{"compound": "Zr8S13Cl", "space_group": "R3", "method": "r2SCAN", "bulk modulus B0 [GPa]": 53}
{"compound": "CsCdBr₂Cl(102) surface", "space_group": "P4/mmm", "method": "r2SCAN", "γ_surf [J/m2]": 0.20}
{"compound": "Ca₂AuZn₃", "space_group": "Fmmm", "method": "r2SCAN", "energy width ΔE of the hyperbolic window [eV]": 0.00, "average interband contribution to Im(ε) in the 800–2500 nm range": 23}
{"compound": "Ag₂CdSiSeS₃", "space_group": "Cm", "method": "r2SCAN", "total (electronic + ionic) dielectric constant": 9.3}